DFT results

DFT-HSE06 predicts that Ho on Te's site in alpha-TeO2 (space group P41212) (remark: 4f levels left out) has a transition level above valence band (+3/+2) of 0.31 eV and a transition level below conduction band (+3/+2) of 3.85 eV.
DFT-HSE06 predicts that the C_Si–Zr_Si complex in low quartz (SiO2) (remark: C_Si–Zr_Si(-2) has rearranged away from the named sites; the host may rearrange around C_Si–Zr_Si(-2)) has a transition level above valence band (-1/-2) of 6.76 eV and a transition level below conduction band (-1/-2) of 1.03 eV.
DFT-HSE06 predicts that a V_Tl center in Ta2Cu3Tl3S8 (space group C2) (Wyckoff position 2a (0, 0, 0)) has a transition level above valence band (0/-1) of 0.07 eV and a transition level below conduction band (0/-1) of 2.55 eV.
DFT-HSE06 gives a Tb_Zn center in Zn2GeSiP4 (space group I-4) (Wyckoff position 2c at (0, 0.5, 0.25)) (remark: 4f levels left out) a transition level above valence band (+1/0) of 1.78 eV and a transition level below conduction band (+1/0) of 0.10 eV.
r2SCAN+rVV10 with HSE06 band edges gives a Cl_Se center in Rb4Th2P6Se18 (space group P-1) (site multiplicity 2, Wyckoff letter i, coordinates 0.27, 0.03, 0.98) a transition level above valence band (+1/-1) of 1.13 eV and a transition level below conduction band (+1/-1) of 1.20 eV.
DFT-HSE06 predicts that Sn on Sb's site in Cs3Al2Sb3 (space group P21/m) (site 2e at 0.32 0.25 0.46) (remark: further charges may be stable) has a transition level above valence band (+1/-1) of 0.50 eV and a transition level below conduction band (+1/-1) of 0.76 eV.
r2SCAN with HSE06 band edges gives a Li_Zn center in ordered ZnSe0.2S0.8 (space group I-4m2) (atomic position 4e: 0, 0, 0.4) a transition level above valence band (0/-1) of 0.12 eV and a transition level below conduction band (0/-1) of 2.93 eV.
DFT-HSE06 gives a Ta_Ag center in TaAg3S4 (space group P-43m) a transition level above valence band (+1/0) of 0.97 eV, a transition level below conduction band (+1/0) of 1.81 eV, a transition level above valence band (0/-1) of 2.66 eV and a transition level below conduction band (0/-1) of 0.12 eV.
DFT-HSE06 gives a Nb_Ti center in beta-TiAl2O5 (space group Cmcm) (remark: further charges may be stable) a transition level above valence band (+1/0) of 3.88 eV and a transition level below conduction band (+1/0) of 0.87 eV.
DD-RSH-CAM gives F vacancy in BaAl(BO3)F2 (space group P-62c) (remark: further charges may be stable) a transition level above valence band (+1/0) of 7.96 eV, a transition level below conduction band (+1/0) of 2.99 eV, a transition level above valence band (0/-1) of 8.32 eV and a transition level below conduction band (0/-1) of 2.63 eV.
r2SCAN with HSE06 band edges gives a F_O center in delafossite CuLaO2 (space group R-3m) a transition level above valence band (+1/0) of 2.76 eV, a transition level below conduction band (+1/0) of 1.11 eV, a transition level above valence band (0/-1) of 2.76 eV and a transition level below conduction band (0/-1) of 1.11 eV.
r2SCAN+rVV10 with HSE06 band edges gives a Be_Al center in AlInMgTe4 (space group I-4) a transition level above valence band (0/-1) of 0.11 eV and a transition level below conduction band (0/-1) of 2.07 eV.
DFT-HSE06 gives the Si_Ge–F_i complex in Ge-I a transition level above valence band (+1/-1) of 0.16 eV and a transition level below conduction band (+1/-1) of 0.59 eV.
r2SCAN+rVV10 with HSE06 band edges gives a Ti_Nb center in sulvanite NbCu3Te4 (space group P-43m) a transition level above valence band (0/-1) of 0.09 eV and a transition level below conduction band (0/-1) of 1.43 eV.
DFT-HSE06 predicts that a N_O center in PrNaO2 (space group I41/amd) (remark: 4f levels left out) has a transition level above valence band (+3/+2) of 0.75 eV, a transition level below conduction band (+3/+2) of 3.99 eV, a transition level above valence band (+2/0) of 1.37 eV, a transition level below conduction band (+2/0) of 3.37 eV, a transition level above valence band (0/-1) of 2.15 eV and a transition level below conduction band (0/-1) of 2.58 eV.
DFT-HSE06 predicts that a Hf_i center in Hf2ON2 (space group I4/mmm) (remark: further charges may be stable) has a transition level above valence band (+4/+3) of 0.43 eV, a transition level below conduction band (+4/+3) of 2.59 eV, a transition level above valence band (+3/+2) of 1.49 eV, a transition level below conduction band (+3/+2) of 1.53 eV, a transition level above valence band (+2/+1) of 2.87 eV and a transition level below conduction band (+2/+1) of 0.15 eV.
DFT-HSE06 gives a C_O center in β-TaON (remark: further charges may be stable) a transition level above valence band (+4/+2) of 1.29 eV, a transition level below conduction band (+4/+2) of 1.86 eV, a transition level above valence band (+2/-2) of 2.17 eV and a transition level below conduction band (+2/-2) of 0.98 eV.
r2SCAN with HSE06 band edges predicts that a Ca_Sc center in Sc2CaO4 (space group Fd-3m) (remark: further charges may be stable) has a transition level above valence band (0/-1) of 0.85 eV and a transition level below conduction band (0/-1) of 4.72 eV.
DFT-HSE06 gives a Ni_i center in amorphous InGaZnO4 (mean across sites) (remark: this method failed its lab check; a learned potential made the glass; only 3 of 6 sites gave a value; often metastable) a transition level above valence band (+1/0) of 3.20 eV and a transition level below conduction band (+1/0) of -0.45 eV.
r2SCAN with HSE06 band edges gives a V_Ba center in ScAgBaS3 (space group Pnma) a transition level above valence band (0/-1) of 0.04 eV, a transition level below conduction band (0/-1) of 1.85 eV, a transition level above valence band (-1/-2) of 0.14 eV and a transition level below conduction band (-1/-2) of 1.74 eV.
DFT-r2SCAN gives the Hf_La–Sr_La complex in A-La2O3 a transition level above valence band (+1/0) of 0.13 eV, a transition level above valence band (0/-1) of 4.07 eV and a transition level above valence band (-1/-2) of 4.21 eV.
DFT-HSE06 predicts that Te on Ta's site in Ta2O3(TeO3)2 (space group P21/c) (site 4e at 0.37 0.0 0.6) has a transition level above valence band (+1/-1) of 2.74 eV and a transition level below conduction band (+1/-1) of 1.93 eV.
r2SCAN+rVV10 with HSE06 band edges gives a K_Ba center in Y2BaTe4 (space group Pnma) a transition level above valence band (0/-1) of 0.03 eV and a transition level below conduction band (0/-1) of 1.38 eV.
DFT-HSE06 predicts that an As_i center in ZrO2 (space group Pca21) has a transition level above valence band (+5/+3) of 2.34 eV, a transition level below conduction band (+5/+3) of 3.16 eV, a transition level above valence band (+3/+1) of 3.01 eV, a transition level below conduction band (+3/+1) of 2.50 eV, a transition level above valence band (+1/-3) of 3.80 eV and a transition level below conduction band (+1/-3) of 1.70 eV.
r2SCAN+rVV10 with HSE06 band edges gives a Br_Se center in antifluorite Na2Se a transition level above valence band (+1/0) of 2.96 eV and a transition level below conduction band (+1/0) of 0.09 eV.
PBE0 gives the Al_Si–La_Zr complex in zircon-type ZrSiO4 (remark: the host may rearrange around Al_Si–La_Zr(+1)) a transition level above valence band (+1/-1) of 1.02 eV.
r2SCAN with HSE06 band edges predicts that a S_F center in ZrPO4F (space group C2/c) (remark: further charges may be stable) has a transition level above valence band (0/-1) of 2.79 eV and a transition level below conduction band (0/-1) of 3.34 eV.
r2SCAN with HSE06 band edges predicts that a V_Cu center in Ga2CuAsS2 (space group I-4m2) has a transition level above valence band (0/-1) of 0.07 eV and a transition level below conduction band (0/-1) of 1.09 eV.
DFT-HSE06 predicts that Cl on S's site in RbAg3S2 (space group C2/m) (site 4i at 0.48 0 0.77) has a transition level above valence band (+1/0) of 1.12 eV and a transition level below conduction band (+1/0) of 0.02 eV.
r2SCAN+rVV10 with HSE06 band edges predicts that F on S's site in SrLaAgSe2S (space group Cmcm) (remark: further charges may be stable) has a transition level above valence band (+1/-1) of 1.73 eV and a transition level below conduction band (+1/-1) of 0.58 eV.
DD-RSH-CAM gives a V_O center in MoTmO4F (space group C2/m) (Wyckoff 8j, x = 0.21, y = 0.31, z = 0.16) (remark: 4f levels left out) a transition level above valence band (+2/+1) of 4.35 eV and a transition level below conduction band (+2/+1) of 2.97 eV.
PBE0 gives an O_i center in m-HfO2 a transition level above valence band (+2/+1) of 1.28 eV, a transition level above valence band (+1/0) of 1.28 eV and a transition level above valence band (0/-2) of 2.87 eV.